Simulation summary

RbTlCu2Br4 (#23) by r2SCAN+rVV10 => formation enthalpy -0.87 eV atom⁻¹
Ta2NbAl2 (#127) by DFT-r2SCAN => formation enthalpy -0.27 eV atom⁻¹
Ir5Pt (P4/mmm) by DFT-r2SCAN => formation enthalpy 0.03 eV atom⁻¹
Co(NH3)3(CN)3 (#148) by r2SCAN+rVV10 => formation enthalpy -0.19 eV atom⁻¹
copper metasilicate (#51) by r2SCAN+U+rVV10 => formation enthalpy -2.15 eV atom⁻¹
TiW2Sn (Ama2) by DFT-r2SCAN => formation enthalpy 0.02 eV atom⁻¹
Pb2Zn2S3Te (#156) by DFT-HSE06 => formation enthalpy -0.54 eV atom⁻¹
Be4TeO7 (F-43m) by DFT-PBEsol => formation enthalpy -2.27 eV atom⁻¹
Fe2Co4ZnSi (P4/nmm), 2 + 2 superlattice by DFT-r2SCAN => formation enthalpy -0.28 eV atom⁻¹
RhAsTe (#198) by DFT-r2SCAN => formation enthalpy -0.56 eV atom⁻¹
SrGdO(BO3) (#62) by DFT-r2SCAN => formation enthalpy -3.30 eV atom⁻¹
Sc5Te (P4/mmm) by DFT-r2SCAN => formation enthalpy -0.38 eV atom⁻¹
ZnInSnN3 (Pnnm) by DFT-r2SCAN => formation enthalpy -0.07 eV atom⁻¹
Sc3In2Al2N7 (#160) by DFT-r2SCAN => formation enthalpy -1.24 eV atom⁻¹
HgMg2SSe2 (#156) by DFT-r2SCAN => formation enthalpy -1.10 eV atom⁻¹
SrHfGeO5 (#15) by DFT-r2SCAN => formation enthalpy -3.02 eV atom⁻¹